We ran r2SCAN + spin-orbit coupling on MoFe4Ir in F-43m and found that its spin part of the magnetisation is 1.39 T.
When Hf6MnSi2 in No. 189 is calculated with r2SCAN + spin-orbit coupling, the spin part of the magnetisation is 0.17 T.
When V2CrRh in No. 123 is calculated with r2SCAN + spin-orbit coupling, the spin part of the magnetisation is 0.23 T.
We ran r2SCAN + spin-orbit coupling on Sc3CoRu2Sn3 in No. 189 and found that its spin part of the magnetisation is 0.07 T.
When Fe3Ni4Al in No. 139 is calculated with r2SCAN + spin-orbit coupling, the spin part of the magnetisation is 1.41 T.